compound	theory	remark	result
CaWO₄(001) with a Pt₃Sn(111) overlayer	r²SCAN+rVV10 with HSE06 band edges	-	n-type Schottky barrier height 1.40 eV
cubic LaSe(100)/cubic Mg₂Sn(111)	r²SCAN+rVV10 with HSE06 band edges	this method failed a lab check: a barrier's change between two metals on one substrate	n-type Schottky barrier height -0.142 eV; p-type Schottky barrier height 0.183 eV
I4/mmm TiAl3(112) on C2/c Ta2O5(100)	r²SCAN+rVV10 with HSE06 band edges	this method failed a lab check: a barrier's change between two metals on one substrate	n-type Schottky barrier height 0.34 eV; p-type Schottky barrier height 4.34 eV
Hf(0001) on ZrO2(110) (polar orthorhombic hafnia structure)	r²SCAN+rVV10 with HSE06 band edges	-	n-type Schottky barrier height 1.14 eV
AlF₃(11−20) with a TiN(001) overlayer	r²SCAN+rVV10 with HSE06 band edges	-	n-type Schottky barrier height 1.72 eV
tetragonal NbP(103)/monoclinic Cu₂SiSe₃(010)	r²SCAN+rVV10 with HSE06 band edges	this method failed a lab check: a barrier's change between two metals on one substrate	n-type Schottky barrier height 0.723 eV; p-type Schottky barrier height 0.691 eV
orthorhombic Co₂Si(001)/rhombohedral CaPtF₆(11-20)	r²SCAN+rVV10 with HSE06 band edges	this method failed a lab check: a barrier's change between two metals on one substrate	n-type Schottky barrier height 0.858 eV; p-type Schottky barrier height 3.79 eV
1L-PdSe₂ supported on TaS₂	r²SCAN+rVV10 with HSE06 band edges	this method failed a lab check: a barrier's change between two contacts, against spectra	n-type Schottky barrier height 1.78 eV; p-type Schottky barrier height 0.462 eV
1L-ZrSe₂ supported on Ga(010)	r²SCAN+rVV10 with HSE06 band edges	this method failed a lab check: a barrier's change between two contacts, against spectra	n-type Schottky barrier height 0.257 eV; p-type Schottky barrier height 0.785 eV
amorphous Hf0.6Al0.4O1.8 on GaSb	r²SCAN with hybrid band edges	a learned potential made the glass; this method failed its lab check	electron barrier height 2.454 eV; hole barrier height 3.611 eV
TaNi3 on AlGaN2(000-1)	r²SCAN with HSE06 band edges	this method failed its lab check	n-type Schottky barrier height 2.17 eV; p-type Schottky barrier height 2.01 eV
tetragonal Zr₅Te₄(110)/orthorhombic perovskite NaMgF₃(101)	r²SCAN+rVV10 with HSE06 band edges	this method failed a lab check: a barrier's change between two metals on one substrate	n-type Schottky barrier height 2.35 eV; p-type Schottky barrier height 7.25 eV
B2 HoMg(110)/tetragonal Ag₂BaGeS₄(110)	r²SCAN+rVV10 with HSE06 band edges	this method failed a lab check: a barrier's change between two metals on one substrate; 4f levels left out	n-type Schottky barrier height 0.37 eV; p-type Schottky barrier height 1.26 eV
quartz-type GeO₂(0001) with an Au(111) overlayer	r²SCAN+rVV10 with HSE06 band edges	-	n-type Schottky barrier height 0.72 eV
fcc Co(100)/tetragonal MgF₂(100)	r²SCAN+rVV10 with HSE06 band edges	this method failed a lab check: a barrier's change between two metals on one substrate	n-type Schottky barrier height 2.75 eV; p-type Schottky barrier height 6.88 eV
PdCu contact to AlGaSb₂(001)	r²SCAN with HSE06 band edges	this method failed its lab check	n-type Schottky barrier height 0.55 eV; p-type Schottky barrier height 0.30 eV